Calculated properties

CoSn (space group C2/m) was studied in r²SCAN, where its intraband plasma frequency equals 2.29 eV, its root mean square (RMS) electron velocity on the Fermi surface equals 2.77 ×10⁵ m/s, its bulk resistivity × electron mean free path equals 28.4 ×10⁻¹⁶ Ω m², its minimum unscreened plasma frequency equals 1.80 eV, its maximum plasma frequency equals 2.74 eV and its product of resistivity and electron mean free path along the most favourable axis equals 21.7 ×10⁻¹⁶ Ω m². magnesium imide (space group P6/m) was studied in r²SCAN, where its mean Bader effective charge Q<sub>B</sub> of Mg equals 1.70 e, its mean Bader effective charge Q<sub>B</sub> of N equals -1.98 e and its mean Bader effective charge Q<sub>B</sub> of H equals 0.29 e. ThGe2 (space group Cmcm) was studied in r²SCAN, where its volume equals 23.6 Å³ per atom. Within r²SCAN+rVV10, Pnnm PtGe2(010) on Fm-3m Rh(110) is found to have a separation work of 3.75 J/m2, a closest atomic contact across the interface of 2.35 angstrom and a Φ(film) − Φ(substrate) of 0.0572 eV. Within r²SCAN, AgCu (space group P2<sub>1</sub>/m) is found to have a volume of 14.5 Å³ per atom. La<sub>4</sub>IrSe<sub>2</sub>S (100) (space group P2/m) (top layer SeS, then La) was studied in r²SCAN+rVV10, where its work function Φ equals 5.71 eV. cubic CdSe(110) covered by CuInTe<sub>2</sub>(110) was studied in r²SCAN+rVV10 with HSE06 band edges, where its band offset VBM(film) − VBM(substrate) equals 1.03 eV. Within r²SCAN+rVV10, Bi<sub>2</sub>O<sub>2</sub>Se(103) on top of AgLaOS(001) is found to have a closest atomic contact across the interface of 2.40 angstrom. Within HSE06, the random-alloy phase of CuIn<sub>x</sub>B<sub>1−x</sub>Se<sub>2</sub> (x = 0.375) (space group I-42d) is found to have a calculated band gap with SOC of 1.76 eV. VIrSi (space group Pnma) was studied in r²SCAN, where its average spin moment per V atom including induced moments equals 2.03 μB. Within r²SCAN, La<sub>2</sub>Pt<sub>12</sub>Ga<sub>7</sub> (space group P-6) is found to have a DOS at the Fermi level of 0.36 per eV per atom. Within r²SCAN+rVV10, Ga<sub>4</sub>SnTe<sub>7</sub> (space group Pc) is found to have an electron DOS effective mass of 0.64 m₀, a CB effective density of states at 300 K of 1.3e+19 per cm³, an energy of the next conduction band above the lowest one of 0.00 eV, a hole mass of 0.72 m₀, a density-of-states mass m<sub>d</sub>* for holes of 1.1 m₀ and a N<sub>v</sub> at 300 K of 2.9e+19 per cm³. YTiTaO6 (space group P-31c) was studied in r²SCAN shifted to the HSE06 gap, where its long-wavelength limit of the optical refractive index n<sub>∞</sub> equals 2.08, its high-frequency dielectric constant equals 4.34, its real refractive index (589 nm) equals 2.13, its long-wavelength birefringence equals 0.121, its birefringence at 589 nm equals 0.132 and its Abbe value equals 30. RbAgZnCl<sub>4</sub> (space group P2<sub>1</sub>/m) was studied in r²SCAN+rVV10, where its E above hull equals 17 meV/atom, its E<sub>coh</sub> equals 3.04 eV per atom and its mass density equals 3.68 g cm⁻³. Au<sub>2</sub>GaSe<sub>3</sub> (space group Cc) was studied in WC, where its N(E) within ~0.4 eV of E<sub>F</sub> equals 0.403 states/eV per atom. Within r²SCAN+rVV10, non-crystalline Al<sub>2</sub>O<sub>3</sub>–SiO<sub>2</sub>–BaO–SrO (50.4 mol% Al<sub>2</sub>O<sub>3</sub>, 24.1 mol% SiO<sub>2</sub>, 18 mol% BaO, 7.5 mol% SrO) (remark: a learned potential made the glass) is found to have a ρ of 3.40 g cm⁻³. Rb5PdPoO2 (space group P4/mmm) was studied in r²SCAN+rVV10, where its net magnetization equals 0.00 μB/atom. Within r²SCAN shifted to the HSE06 gap, Cs<sub>2</sub>InPu<sub>3</sub>O<sub>12</sub> (space group R-3m) is found to have a calculated E<sub>onset</sub> − E<sub>g</sub> of 0.06 eV, an E<sub>onset</sub> (direct absorption, α = 10/μm) of 2.27 eV, a direct contribution to the absorption coefficient at 589 nm of 0.40 per μm and an ideal solar cell efficiency η (thickness L = 0.5 μm, direct absorption) of 19.4 %. Within HSE06, K4SnAs2F14 (space group P-1) is found to have a calculated minimum direct band gap of 6.43 eV, a calculated band gap with SOC of 6.43 eV and a calculated smallest direct gap including spin–orbit coupling (SOC) of 6.43 eV. Cs<sub>3</sub>HoEr<sub>2</sub>S<sub>6</sub> (space group C2/m) was studied in r²SCAN+rVV10, where its energy spacing of the two uppermost valence bands equals 0.00 eV. Within r²SCAN, ruthenium monophosphide (space group P-1) is found to have a heat of formation of -0.63 eV per atom. V<sub>5</sub>SiB<sub>2</sub> T2 phase was studied in r²SCAN (remark: metallic, and in good metals electrons carry most of the heat), where its electronic thermal conductivity from the Wiedemann–Franz law at 300 K equals 32 W m⁻¹ K⁻¹, its bulk modulus divided by modulus of rigidity equals 1.29, its P-wave velocity V<sub>P</sub> equals 9.24 km/s, its shear sound velocity equals 5.71 km/s, its average speed of sound equals 6.30 km/s, its Debye temperature equals 841 K and its theoretical minimum κ<sub>L</sub> equals 2.3 W m⁻¹ K⁻¹. Within r²SCAN+rVV10 and r²SCAN, ScInSnF<sub>6</sub> (space group P3m1) is found to have a Froehlich coupling parameter of the electron polaron of 5.88, a hole Fröhlich parameter α<sub>h</sub> of 13.0 and an average LO phonon energy of 32 meV. Within r²SCAN, Co<sub>5</sub>PdPt<sub>6</sub> (space group Cmmm) is found to have a magnetization of 0.93 T and a spin polarization at the Fermi level of -34 %.